First-principles data

HSE06@PBE predicts that the (001) surface of scheelite-type HfSiO4 (I41/a) (10.5 Å film) has a calculated minimum vertical band gap of 6.655 eV. r2SCAN, of the electrons alone, at long wavelengths gives Cs2S3 (Cmc21) an optical anisotropy Δn of 0.214 and an index of refraction (n) of 1.924. rev-vdW-DF2 predicts that Th2Pd (I4/mcm) has a formation energy from the elements of -0.5 eV per atom. DFT (r2SCAN) predicts that Ba3Al2Ge2 (Immm) has an electrical resistivity at 300 K of 101 μΩ·cm. In experiments on BaTiO3 (P4mm), the band gap is 3.3 eV (n-type). hybrid DFT (HSE06) predicts that BaTiO3 (Cmm2) (at a (110) biaxial strain of +2.4%) has a calculated largest E_g near the Fermi energy of 3.239 eV and a calculated E_gap (HOMO-LUMO) of 3.239 eV. DFT (r2SCAN) gives HfNb4Be2P (I4/mcm) a volumetric mass density of 8.19 g/cm3, an E_compound − E_competing phases of 82 meV atom⁻¹, a cohesive energy of 5.82 eV per atom and a density of states at the Fermi energy of 0.65 per eV per atom. PET-OMAD-S+D3(BJ) (machine-learned potential) predicts that MoSSe (Cm) has a formation energy from the elements of -0.9 eV per atom. PET-OMAD, quasi-harmonic to first order (on a structure that the potential relaxed and DFT didn't) gives LiMgGa4 (P-6m2) an orientationally averaged coefficient of linear thermal expansion α at 300 K from a machine-learned interatomic potential of 27.7 ×10⁻⁶ K⁻¹, an a-axis CTE at 300 K (MLIP) of 16.3 ×10⁻⁶ K⁻¹, a coefficient of thermal expansion in the b direction at 300 K calculated with a machine learning interatomic potential of 16.3 ×10⁻⁶ K⁻¹ and a coefficient of linear thermal expansion parallel to c at 300 K (machine learning force field) of 50.6 ×10⁻⁶ K⁻¹.